First-principles data

Al$_{2}$As$_{2}$In$_{3}$P$_{3}$ (space group No. 160), at 6 GPa by PBE0 -> softest optical mode frequency at q = 0 (negative if unstable) 35.34 1/cm
AsAuP (space group No. 156) by HSE06 -> softest optical mode frequency at q = 0 (negative if unstable) 116.3 1/cm
FeSi-type AlPd by EAM (force field) -> softest optical mode frequency at q = 0 (negative if unstable) 48.30 1/cm
CdInNiRh (space group No. 216) by PBEsol -> softest optical mode frequency at q = 0 (negative if unstable) 132.1 1/cm
Sn$_{3}$SrZn (space group No. 107) by PET-OMAD-S (machine-learned potential) -> softest optical mode frequency at q = 0 (negative if unstable) 40.55 1/cm
Pd$_{2}$Ti (space group No. 139), +3% uniaxial strain along [100] by PBEsol -> softest optical mode frequency at q = 0 (negative if unstable) 137.8 1/cm
germanium diphosphide (GeP$_{2}$) (space group No. 205) by LDA -> softest optical mode frequency at q = 0 (negative if unstable) 90.84 1/cm
CdMgSe$_{5}$Zn$_{3}$ (space group No. 160) by PBEsol -> softest optical mode frequency at q = 0 (negative if unstable) 26.53 1/cm